Calculated properties

compound	space group	theory	result
Cs2Mg3SnP4	Ibam, #72	r²SCAN	cell volume (40 atoms) 1136 Å³; volume per atom 28.40 Å³
RhPt12Cu3	P4/mmm	r²SCAN	cell volume 233.1 Å³; number of formula units Z 1
Eu2MgTaO6	P21/c, #14	r²SCAN	cell volume (20 atoms) 247.0 Å³
In6PN2Sb3	Cm	N12	cell volume 625.5 Å³; number of atoms in the cell 24
TiMo2C2	R-3m, #166	r²SCAN	cell volume (hexagonal axes, Z = 3) 171.9 Å³
TiHf2O6	P-31m	LDA	cell volume (Z = 1) 100.2 Å³
PbCdSn2S4	Imma	PET-OMat-S (machine-learned potential)	cell volume (Z = 4) 785.5 Å³
LuAlTa2O8	Imm2	r²SCAN	cell volume (24 atoms) 278.1 Å³
WCo2Ni	I4/mmm	PET-OMat-S (machine-learned potential)	cell volume 94.04 Å³; number of formula units Z 2
CsRu2O6	Fd-3m, #227	r²SCAN	cell volume (Z = 8) 1036 Å³
SnGe7	P3m1	PET-OMAD-S (machine-learned potential)	cell volume 193.8 Å³; number of formula units Z 1; volume per atom 24.23 Å³
Ca2GeSe3	P-3m1	r²SCAN	cell volume (Z = 1) 150.9 Å³